Simulation summary

According to r2SCAN meta-GGA, monoclinic AlB3P4 [Cm] has a minimum first-shell coordination distance d_min of P of 1.939 angstrom and a distance from P to its farthest first-shell neighbor of 2.298 angstrom. At the r2SCAN with HSE06 band edges level, Si on the Zr site in baghdadite (Ca3ZrSi2O9) (under the most favorable growth conditions for the defect) (remark: further charges may be stable) shows a ΔEf(q = 0) with the Fermi energy at the VBM of 2.20 eV. According to r2SCAN+rVV10, cubic anhydrous ammonia [P213] has a Bader volume averaged over N sites of 18.2 Å3 and a Bader volume averaged over H sites of 3.7 Å3. At the r2SCAN meta-GGA level, hexagonal Hf5Al3 [P63/mcm] shows an average QTAIM charge of Hf of 0.85 e and an average QTAIM charge of Al of -1.41 e. According to AFQMC, trigonal boron monosulfide [P-3m1] has a crystal binding energy relative to isolated atoms of 5.019 eV atom⁻¹. At the r2SCAN with HSE06 band edges level, Ce incorporated on the Al sublattice in wurtzite aluminium nitride (under the most favorable growth conditions for the defect) shows a ΔEf(q = +1) with the Fermi energy at the VBM of 0.23 eV, a ΔEf(q = 0) with the Fermi energy at the VBM of 3.19 eV, a ΔEf(q = -1) with the Fermi energy at the VBM of 8.68 eV and a ΔEf(q = -2) with the Fermi energy at the VBM of 14.84 eV. At the MACE-MPA-0+D3(BJ) (machine-learned potential) level, the (11-20) facet of rhombohedral Al4NP3 [R3m] (film thickness 3.7 Å) shows a surface energy γ of 0.77 J/m². At the WC level, orthorhombic TiGa2 [Cmmm] (uniaxially strained by -2.4% along [010]) shows a density of states within about 0.2 eV of the Fermi energy of 0.384 states/eV per atom. According to r2SCAN meta-GGA, KAlF4 [P21/m] has a one-dimensional rms displacement of K atoms at 0 K of 0.060 angstrom, a one-dimensional rms displacement of Al atoms at 0 K of 0.045 angstrom and a one-dimensional rms displacement of F atoms at 0 K of 0.063 angstrom. At the r2SCAN+U level, rhombohedral Mg2MnPuO6 [R3] shows an effective density of states in the valence band at 300 K of 4.2e+20 cm⁻³, a ΔE to next VB (same spin) of 0.14 eV and an energy distance to the opposite-spin VBM of 1.58 eV. At the MACE-MPA-0 (machine-learned potential) level, monoclinic Cu2CdGeSeTe3 [Cm] (-0.75% isotropic strain within the (001) plane) shows a V/N of 28.2 Å^3/atom. According to v2-sregTM, Mo5Ag2 [I4/mmm] has a density of states within about 0.4 eV of the Fermi energy of 0.828 states/eV per atom. At the r2SCAN+rVV10 shifted to the HSE06 gap level, K2Mg3S4 [P2/c] shows a refractive index extrapolated to infinite wavelength of 1.92, an electronic part of the relative permittivity (εel) of 3.68, a refractive index n (λ = 589 nm) of 1.98, an optical birefringence (λ → ∞) of 0.009, a birefringence (λ = 589 nm) of 0.010 and a constringence of 23. According to r2SCAN meta-GGA, rhombohedral MgFe3Rh4 [R-3m] has a logarithmic derivative of the magnetic moment with respect to volume of 0.28 and a modulus of hydrostatic compression of 190 GPa. According to dielectric-dependent PBE0, a-Ge0.9La0.1O1.42N0.35 on top of Si3Ge (remark: a learned potential made the glass; this method failed its lab check) has a calculated Eg,ins of 5.027 eV. According to r2SCAN+U, rhombohedral ScTiV2O6 [R3] has an n-type DOS effective mass of 28 m0, an effective conduction band density of states (300 K) of 3.7e+21 cm⁻³, an energy difference from the first conduction band to the next with the same spin of 0.45 eV, a hole effective mass of 27 m0, a hole density-of-states effective mass of 22 m0 and an effective density of states in the valence band at 300 K of 2.6e+21 cm⁻³.